Computed values

formula	space group	case	theory	remark	result
KLaO2(0001) (R-3m) covered by terbium(0001) (P6_3/mmc)	-	-	r2SCAN+rVV10	this method failed a lab check: work of separation	work of interfacial separation 0.24 J/m2
Fe-B-Hf metallic glass (12 at.% B and 8 at.% Hf, balance Fe)	-	-	DFT-r2SCAN	a learned potential made the glass	mass per unit volume 8.411 g/cm³; formation energy 0.046 eV/atom
La2PtGe2	C2/m, No. 12	-	DFT-r2SCAN	-	ħω_p 1.89 eV; Fermi velocity vF (rms) 3.08 ×10⁵ m/s; ρλ 47.7 ×10⁻¹⁶ Ω m²; plasma frequency along the direction where it is lowest 1.19 eV; largest principal value of ωp 2.28 eV; ρλ product along the best axis 36.2 ×10⁻¹⁶ Ω m²
HgMg3Te4	Amm2, No. 38	-2% [001] uniaxial strain	DFT-PBEsol	-	softest optical mode frequency at q = 0 (negative if unstable) 23.61 cm^-1
HgSb2O6(0001) surface	P-31m, No. 162	-	DFT-r2SCAN	-	surface ionization energy 7.49 eV
MnInAl	P42/mmc	-	PBEsol+DMFT	not the ground state	calculated energy gap 0.00 eV
ZrNiB4	Cmmm, No. 65	-	DFT-r2SCAN	-	current spin polarization (I_maj − I_min)/(I_maj + I_min) 0.00 %; min. plasma freq. over all directions 2.83 eV; intraband plasma frequency maximised over crystal directions 4.17 eV; ρλ product 16.7 10⁻¹⁶ Ω m²; (ρλ)_min (best transport axis) 12.2 10⁻¹⁶ Ω m²; worst-axis ρλ product 22.2 10⁻¹⁶ Ω m²
GaNb2F11	Ibam, No. 72	-	DFT-r2SCAN	-	electron DOS effective mass 5.3 mₑ; effective density of states in the conduction band at 300 K 3e+20 cm^-3; ΔE to next CB 0.00 eV; effective hole mass 2.9 mₑ; mdh* 3.2 mₑ; valence band effective density of states Nv at 300 K 1.4e+20 cm^-3
Lu4P3Sb	Cmmm, No. 65	-	DFT-PBEsol	-	elastic-constant Debye temperature TD 307.6 K
CaLaPtGa	Amm2, No. 38	-	DFT-r2SCAN	-	Vzz(Ca) 0.62 ×10²¹ V/m²; asymmetry parameter η of the Ca EFG tensor 0.19; Ca quadrupolar coupling constant CQ (absolute value) 0.610 MHz; highest ν_NQR(Ca) 0.130 MHz; Vzz(La) -7.76 ×10²¹ V/m²; asymmetry parameter η of the La EFG tensor 0.60
MgGa2GeN4	I-42m, No. 121	antisite Mg on the Ga sublattice (Mg_Ga)	r2SCAN with HSE06 band edges	further charges may be stable	(0/-) thermodynamic transition level above the valence band edge 0.60 eV; (0/-) thermodynamic transition level below the conduction band edge 2.82 eV
LaMnGe3	Cmmm, No. 65	-	DFT-r2SCAN	-	density of states at the Fermi energy 0.41 per eV per atom
MgB2GeO6	R-3, No. 148	(11-20) in-plane biaxial strain of +4.5%, no out-of-plane cell relaxation	DFT-r2SCAN	-	softest optical mode frequency at q = 0 (negative if unstable) 196.4 cm^-1; average high-frequency dielectric constant 3.165; isotropically averaged refractive index n(λ → ∞) 1.779
neodymium iodate	P2_1/c, No. 14	O monovacancy (V_O), Wyckoff position 4e at (0.33, 0.59, 0.88)	DD-RSH-CAM	4f levels left out	(2+/+) thermodynamic transition level above the valence band edge 2.46 eV; (2+/+) thermodynamic transition level below the conduction band edge 3.85 eV; (+/0) thermodynamic transition level above the valence band edge 2.51 eV; (+/0) thermodynamic transition level below the conduction band edge 3.80 eV
YScGe2O7	C2, No. 5	-	DFT-r2SCAN	signs depend on the cell's orientation	d14 3.1 pC/N; d16 2.9 pC/N; d21 1.7 pC/N; d22 -3.1 pC/N; d23 -2.1 pC/N; d25 4.0 pC/N
Sc4BSe3	Cmmm, No. 65	-	DFT-r2SCAN	-	elastic stiffness C11 167 GPa; elastic stiffness C12 48.7 GPa; elastic stiffness C13 63.4 GPa; elastic stiffness C22 174 GPa; elastic stiffness C23 37.8 GPa; elastic stiffness C33 180 GPa
cadmium bromide/BiITe vdW heterojunction	-	-	r2SCAN+rVV10 with HSE06 band edges	-	conduction band offset ΔEc (positive if lower in BiITe) 1.10 eV
SrAu4	I4/mmm, No. 139	-	DFT-r2SCAN	-	unscreened Drude plasma energy 5.17 eV; lowest bare plasma energy over all polarisations 5.08 eV; plasmonic quality factor −ε1/ε2 at 633 nm 0.15; solar absorptance αs (opaque) 38 %; luminous transmittance of a 10 nm thick film 29 %; hyperbolic window width 0.00 eV
Zn5Ga3	Cmmm, No. 65	-	DFT-r2SCAN	-	Im ε_inter at ħω = 3 eV 7.7; Im ε_inter at ħω = 5 eV 1.3
RbY(SeO3)2	Pnma, No. 62	-	DFT-r2SCAN	-	CBM effective mass 3.90 mₑ
copper(111) bonded to lithium niobate (11−20)	-	-	r2SCAN+rVV10	this method failed a lab check: a work of adhesion's change between two substrates	work of separation (WoS) 0.810 J/m2; work of adhesion (lesser of the work of separation and twice the metal surface energy) 0.809 J/m2; contact angle 124 degrees
C5H8N6O	P-1, No. 2	-	r2SCAN+rVV10	-	elastic stiffness C44 11.5 GPa; elastic stiffness C55 20.5 GPa; elastic stiffness C66 17.5 GPa; elastic stiffness C14 2.5 GPa; elastic stiffness C15 -4.5 GPa; elastic stiffness C16 23.8 GPa
RuRh6Zn	P4/mmm, No. 123	-	DFT-r2SCAN	-	bulk resistivity times mean free path along the axis where the product is largest 14.4 ×10⁻¹⁶ Ω m²
In3GaNAs3	P1, No. 1	Si incorporated on the Ga sublattice (Si_Ga), on 1 of 4 sublattice sites	DFT-HSE06	-	ΔE_sub 0.41 eV